Formula	Symmetry	Theory	Hole eff. mass (directional harmonic avg.) [mₑ]
Li2PtCl6	Fm-3m	PBEsol	1.968